Formula	Symmetry	Theory	Remark	Bulk modulus [GPa]	measured
orthorhombic cesium lead tribromide	-	LAK, Reuss's bound, as under hydrostatic pressure	it relaxed far from the starting structure	18	bulk modulus 15.5 GPa
Fe3Ni2	Pmna, #53	PET-OMat-S (machine-learned potential)	-	172	Fe0.60Ni0.40 (alloy, Fm-3m): bulk modulus 129 GPa (paramagnetic-state modulus)
Pt6Zn2B	Fm-3m, #225	r2SCAN	-	224	-
Sr4Mg3Al	P4/mmm	r2SCAN	-	23	-
Ca2CoPt3Ge4	P-4m2	r2SCAN	-	114	-
SrAs2O6	P-31m	r2SCAN	-	126	-
Ti4Co5Cu	P4/mmm, #123	r2SCAN	-	164	-
CrIrSbO6	P42nm	r2SCAN+U	-	241	-